Simulation summary

When ordered Y₂S₂.₅Te₀.₅ (space group C2/m) is calculated with PET-OMAD-S (machine-learned potential), the G_Hill is 25.47 GPa, the isotropic Young's modulus in the Voigt–Reuss–Hill (VRH) scheme is 63.48 GPa, the polycrystalline Poisson's ratio ν (Hill average) is 0.246, the polycrystalline longitudinal elastic wave velocity vl is 4.327 km s⁻¹, the S-wave velocity of the polycrystalline material is 2.511 km s⁻¹ and the ΘD (elastic) is 278.4 K.
We ran r²SCAN+DMFT at 600 K with a fixed double counting, paramagnetic on Mn₂CuBe₇Al₂ (space group R3̄m) (double counting: fixed, bands: r2scan, kelvin: 600) and found that its Eg (DMFT, paramagnetic) is 0.0 eV, its largest long-lived local moment along one axis in paramagnetic DMFT is 0.60 μB and its largest unscreened (instantaneous) local moment along one axis within DMFT is 2.00 μB.
We ran HSE06 on WRe4OsC3 (space group P63mc) and found that its Heyd–Scuseria–Ernzerhof (HSE06) bulk modulus B is 441 GPa, its shear modulus (HSE06) is 305 GPa and its elastic modulus E at the HSE06 level is 744 GPa.
We ran r2SCAN on TaNb₁₄Mo (space group P4/mmm) and found that its calculated band gap in the presence of spin-orbit coupling is 0.00 eV.
We ran r2SCAN on ZnTeO4 (space group Pnc2) and found that its upper-bound estimate of the polarization reversal barrier Eb is 130 meV atom⁻¹, its potential-well depth of the polar phase (upper limit) is 130 meV atom⁻¹, its upper limit of the intrinsic coercive field is 41.0 MV/cm and its energy of the nonpolar reference structure relative to the polar phase is 130 meV atom⁻¹.
We ran r²SCAN+SOC on Ru_{Pt}⁰ in RuPt₂ (space group I4/mmm) (supercell of 27 atoms) and found that its DOS near EF (about ±0.4 eV) is 1.190 states/eV per atom.
When La5Ru2Te2 (space group Cmce) is calculated with r²SCAN+rVV10, the La 5d contribution to N(EF) in states per eV per La atom is 0.87, the La 4f contribution to N(EF) in states per eV per La atom is 0.096, the Ru 4d contribution to N(EF) in states per eV per Ru atom is 0.40, the Te 5s contribution to N(EF) in states per eV per Te atom is 0.017 and the Te 5p contribution to N(EF) in states per eV per Te atom is 0.12.
When AlCrNbO₆ (space group P4₂nm) is calculated with r²SCAN with spin–orbit coupling, the Cr orbital moment for magnetization along the c axis is -0.032 μB and the m_orb(Cr) for M ∥ a is -0.032 μB.